Simulation summary

With AFQMC, we obtain for Na2SO4 (I-42m) a cohesive energy of 4.257 eV/atom. Measurements on Na2SO4 (Fddd) find a cohesive energy of 2877.2 kJ/mol (enthalpy of atomisation at 298.15 K).

With r²SCAN, we obtain for orthorhombic RuMnCrSi (Imm2) a cohesive energy of 4.69 eV/atom and a density of 7.60 g/cm³.